First-principles data

When CeNb2C3 (P-3m1) is calculated with GGA-PBEsol, the magnetic moment is 0.00 μB/formula unit.
We ran r²SCAN on Na2Ba3Ca5B6N12 (P2/m) and found that its magnetic moment is 0.00 μB/formula unit.
We ran HSE on K2AlH5 (P4/mmm) and found that its total magnetic moment is 0.00 μB per formula unit.
When rutile-type nickel(II) fluoride is calculated with PBE+U (remark: in its own antiferromagnetic order), the total spin moment is 0.00 μB/formula unit.
We ran r²SCAN on Ag3Ni2O4 (P63/mmc) and found that its magnetic moment is 1.95 μB per formula unit.
We ran vdW-DF on TiVO4 (I-4m2) and found that its total spin moment is 1.00 μB/formula unit.
We ran r2SCAN+rVV10 on bismuth selenobromide (Pnma) and found that its magnetic moment is 0.00 μB/formula unit.
When Ni6SiO8 (Fm-3m) is calculated with r2SCAN+U, the total magnetic moment is 0.00 μB per formula unit.